YZnSbO in P4/nmm, no. 129 was studied in r²SCAN, where its G-modulus equals 30.5 GPa, its Young's modulus equals 80.4 GPa, its Poisson's ratio ν equals 0.32, its crystallographic density Dx equals 6.22 g/cm³, its bulk modulus −V(∂P/∂V) equals 72.5 GPa and its universal anisotropic index equals 1.9. Within PET-MAD-S 1.6+D3(BJ) (machine-learned potential), ZrGe5N8 in R-3m is found to have a mean atomic volume of 10.5 Å³ per atom. Within r²SCAN, W2MnB2 in P4/mbm, no. 127 is found to have a principal EFG component Vzz at the B site of -0.27 ×10²¹ V/m², an asymmetry parameter η of the B EFG tensor of 0.36, a magnitude of CQ(B) of 0.265 MHz and a highest ν_NQR(B) of 0.135 MHz. Ti2InN in R-3m, no. 166 (same cell size and shape as Hf2InN) was studied in GGA-PBEsol, where its frequency of the lowest Γ-point optical mode (negative values denote imaginary frequencies) equals 68.37 cm^-1. Ti2Pd2GeSi in R3m, no. 160 was studied in GGA-PBEsol, where its formation energy per atom equals -0.69 eV/atom. Zr on La's site in H-type La2Si2O7 in P-1 (site 2i at 0.24 0.72 0.35, in the growth that favours it most) was studied in r²SCAN with HSE06 band edges (remark: further charges may be stable), where its defect formation energy of the +1 charge state for EF at the valence band edge equals -2.79 eV, its defect formation energy of the 0 charge state for EF at the valence band edge equals 2.06 eV, its defect formation energy of the -1 charge state for EF at the valence band edge equals 7.95 eV, its defect formation energy of the -2 charge state for EF at the valence band edge equals 13.74 eV and its defect formation energy of the -3 charge state for EF at the valence band edge equals 20.10 eV. Within HSE03, Sn7Ge4Si in P3m1, no. 156 is found to have an average DOS within approximately ±0.4 eV of the Fermi level of 0.075 states/eV per atom. calcium oxide was studied in optB88-vdW, where its sound velocity, longitudinal equals 8.09 km/s, its transverse sound speed cT equals 4.87 km/s and its θD equals 669 K. Measurements on CaO (Fm-3m) find a longitudinal speed of sound of 8.15 km/s (rock salt, polycrystal), a transverse speed of sound of 4.932 km/s (rock salt, 298 K, Hill average of single-crystal constants, ultrasonic pulse) and a Debye temperature of 674.4 K (rock salt, single crystal, 298 K, from elastic constants, Hill average from single-crystal constants). Within r²SCAN, Mg2PdGa in P2_1/m, no. 11 is found to have a principal EFG component Vzz at the Pd site of 5.45 ×10²¹ V/m², an asymmetry parameter η of the Pd EFG tensor of 0.55, a magnitude of CQ(Pd) of 87.0 MHz, a highest ν_NQR(Pd) of 24.8 MHz, a principal EFG component Vzz at the Ga site of 6.40 ×10²¹ V/m² and an asymmetry parameter η of the Ga EFG tensor of 0.90. Within r²SCAN+rVV10, Sr2ScAlTe5 in Cmc2_1, no. 36 is found to have a formation energy per atom of -1.46 eV/atom. Within HSE, SnPb3Cl8 in Cm, no. 8 is found to have a calculated E_gap of 3.87 eV. BaLaAgCl6 in P-31c, no. 163 was studied in r²SCAN+rVV10, where its energy above the convex hull equals 118 meV per atom, its atomization energy per atom equals 4.27 eV/atom and its crystallographic density Dx equals 3.46 g/cm³. Within r²SCAN+U, Na3MnSiO4(CO3) in P2_1/m, no. 11 is found to have an energy above the convex hull of 0.0 meV per atom and a crystallographic density Dx of 3.05 g/cm³. Within r²SCAN, LaEuIr2B2N2 in P4mm, no. 99 is found to have an imaginary part of the dielectric constant due to interband transitions at 3 eV of 8.4 and an imaginary part of the dielectric constant due to interband transitions at 5 eV of 7.3. A neutral Zn-on-Ag antisite defect in Sc4AgCu2Zn in R-3m, no. 166 (pure-element reservoirs, 32-atom supercell) was studied in vdW-DF3-opt1 (remark: doubtful: it includes the strain energy of another functional's geometry), where its energy of formation equals -0.18 eV. Within r²SCAN, Ge2Se3 in R-3, no. 148 (remark: doubtful: it includes the strain energy of another functional's geometry) is found to have a formation energy per atom of -0.06 eV/atom.